Calculated properties

baddeleyite-type hafnium oxide by SevenNet-l3i5+D3(BJ) (machine-learned potential) → unit cell volume (Z = 4) 137.8 Å³
Fe5Zr [No. 216] by DFT-PBEsol → unit cell volume (24 atoms) 304.2 Å³, volume per atom 12.68 Å³